Calculated properties

* Ca₂Zr₃O₈ in C2/m: harmonic phonons in HSE06 (as a correction to r2SCAN's) mean phonon frequency by HSE06 346 cm⁻¹, zero-point energy by HSE06 64.3 meV per atom, lowest phonon among the waves that double the cell (negative if imaginary) by HSE06 58 cm⁻¹, top of the phonon spectrum by HSE06 695 cm⁻¹, root-mean-square displacement of Zr along one axis at 0 K by HSE06 0.0343 Å, mean force constant of Zr by HSE06 389 N/m